Compound, Space group, Functional, Result
FeSi15H14, P1, r2SCAN, unit cell volume 440.4 Å³; number of atoms in the cell 30
CaSr3Zn2, P4mm, PBEsol, unit cell volume (6 atoms) 201.4 Å³; volume per atom 33.56 Å³
InAlB₂P₄, "I4̄2m, No. 121", B1WC, cell volume V 262.6 Å³; number of formula units Z 2
bcc Au, -, EAM (force field), unit cell volume (2 atoms) 34.51 Å³; volume per atom 17.25 Å³